CsCl-type CoGa (shear strain of +2.25% between the [001] and [110] directions) was studied in GGA-PBEsol, where its lowest optical phonon at the zone centre (negative if imaginary) equals 229.6 cm⁻¹.

Within r2SCAN+rVV10, cubic Rb<sub>4</sub>CaCd<sub>3</sub>Br<sub>12</sub> (Im-3m) is found to have a field gradient's asymmetry (Cd) of 0.00.

Within r2SCAN+rVV10, AuAsTe (Cm) is found to have a bulk modulus of 40 GPa.

NiCu2 (P-3m1) (+2.25% uniaxial strain along [11-20], other dimensions held) was studied in CHGNet 0.3.0 (machine-learned potential), where its energy relative to the unstrained cell equals 4.261 meV/atom and its uniaxial stress, positive in tension equals 5.050 GPa.

The Y self-interstitial (Y<sub>i</sub>) in rhombohedral Y<sub>3</sub>IrO<sub>6</sub> (R-3) was studied in r2SCAN with HSE06 band edges, where its transition level above valence band (+3/+2) equals 0.18 eV, its transition level below conduction band (+3/+2) equals 3.67 eV, its transition level above valence band (+2/+1) equals 0.64 eV, its transition level below conduction band (+2/+1) equals 3.21 eV, its transition level above valence band (+1/0) equals 0.89 eV and its transition level below conduction band (+1/0) equals 2.96 eV.

Within r2SCAN with HSE06 band edges, a vanadium substitutional on W in rhombohedral Ba<sub>3</sub>W<sub>2</sub>O<sub>9</sub> (R-3c) (growth conditions most conducive to defect formation) (remark: further charges may be stable) is found to have a formation energy with Fermi level at valence band top (charge +1) of 1.11 eV, a formation energy with Fermi level at valence band top (charge 0) of 2.01 eV, a formation energy with Fermi level at valence band top (charge -1) of 3.25 eV and a formation energy with Fermi level at valence band top (charge -2) of 7.67 eV.

rhombohedral Al<sub>2</sub>AsSb (R3m) was studied in LDA, where its mean electron effective mass equals 0.11 electron masses.

monoclinic V<sub>2</sub>SiGe (P2<sub>1</sub>) was studied in HSE06, where its calculated band gap equals 0.00 eV.

Within r²SCAN, monoclinic CaAg<sub>3</sub>In<sub>2</sub> (C2/m) (remark: metallic, and in good metals electrons carry most of the heat) is found to have a bulk over shear modulus of 3.06, a longitudinal sound speed of 3.52 km/s, a transverse sound speed of 1.68 km/s, a mean sound speed of 1.89 km/s, a Debye temperature of 201 K and a minimum lattice thermal conductivity of 0.49 W/(m K).

triclinic Eu<sub>2</sub>(C<sub>2</sub>O<sub>4</sub>)(HPO<sub>3</sub>)<sub>2</sub>·4H<sub>2</sub>O (P-1) was studied in r2SCAN and HSE06, where its static dielectric constant equals 6.5.

Within GGA-PBEsol, orthorhombic In<sub>5</sub>GaP<sub>5</sub>As (Pmm2) is found to have a lowest optical phonon at the zone centre (negative if imaginary) of 42.94 cm⁻¹, a mean lattice thermal conductivity at 300 K of 21.39 W/(m K) and a mean lattice thermal conductivity at 300 K with a single isotope of each element of 21.55 W/(m K).

Within r²SCAN, rhombohedral FeIr<sub>2</sub>Al<sub>4</sub> (R-3m) is found to have a magnetisation of 0.27 T and a spin polarisation at Fermi level of -44 %.

Within r²SCAN, tetragonal LaMnFeSi<sub>2</sub> (I-4m2) is found to have a log moment slope with log volume of 0.99 and a hydrostatic bulk modulus of 91.7 GPa.

monoclinic C<sub>7</sub>H<sub>5</sub>As (Pc) was studied in rVV10, where its volume equals 12.2 Å³ per atom.

Nb3AuN (Cmcm) was studied in r²SCAN, where its absorption of a small sphere in water (400 to 700 nm) equals 12 μm²/μm³ and its absorption of a small sphere in water (700 to 1350 nm) equals 4.0 μm²/μm³.

CaF<sub>2</sub>(110) (Fm-3m) with a MgB<sub>2</sub>(10-11) (P6/mmm) overlayer was studied in r2SCAN+rVV10 (remark: this method failed a lab check: work of separation), where its work of separation equals 0.60 J/m².

monoclinic Na<sub>5</sub>UO<sub>5</sub> (C2/m) was studied in r2SCAN+U, where its energy above hull equals 0.0 meV/atom and its density equals 4.59 g/cm³.

Within r2SCAN+rVV10 with HSE06 band edges, P6/mmm NbAu2(10-10) on Cmce LaOS(110) (remark: this method failed a lab check: a barrier's change between two metals on one substrate) is found to have an electron barrier of 1.03 eV and a hole barrier of 1.48 eV.

Within r2SCAN+U, trigonal K<sub>3</sub>InNp<sub>2</sub>O<sub>9</sub> (P-3m1) is found to have an energy above hull of 22 meV/atom and a density of 6.35 g/cm³.

Within r2SCAN+rVV10, orthorhombic Tl<sub>2</sub>SrThCl<sub>8</sub> (Pmmm) is found to have a field gradient Vzz (Tl) of 6.08 ×10²¹ V/m², a field gradient's asymmetry (Tl) of 0.56, a field gradient Vzz (Sr) of -3.72 ×10²¹ V/m², a field gradient's asymmetry (Sr) of 0.77, a quadrupole coupling size (Sr) of 27.4 MHz and a highest NQR line (Sr) of 4.34 MHz.

tetragonal Ag<sub>2</sub>SbO<sub>4</sub> (P4<sub>1</sub>22) was studied in r²SCAN, where its nearest neighbours (Sb–O) equals 1.98 Å and its nearest neighbours (Ag–O) equals 2.18 Å.

Within HSE06 with r2SCAN's spin-orbit shift, a Mo<sub>x</sub>W<sub>1−x</sub>Se<sub>2</sub> (x = 0.5)/WSeS heterobilayer is found to have a calculated lower sheet's gap of 1.90 eV and a calculated upper sheet's gap of 1.76 eV.

Er substituting for Ge in monoclinic GeAs₂O₄ (P2₁/c, #14) (at the defect's most favorable μ limit) was studied in r2SCAN with HSE06 band edges, where its formation energy with Fermi level in mid gap equals 1.17 eV.

hexagonal LiMgTa<sub>2</sub>HO<sub>4</sub> (P-6c2) was studied in HSE06, where its calculated band gap equals 2.60 eV.